Computed values

orthorhombic Ni₂GeP (Pnma)
functional: DFT (r2SCAN)
3d orbital population per Ni atom (occupied states): 8.8
occupied Ni 3d band center relative to the Fermi level: -2.69 eV
4s orbital population per Ge atom (occupied states): 1.6
occupied Ge 4s band center relative to the Fermi level: -8.82 eV
4p orbital population per Ge atom (occupied states): 2.8
occupied Ge 4p band center relative to the Fermi level: -3.76 eV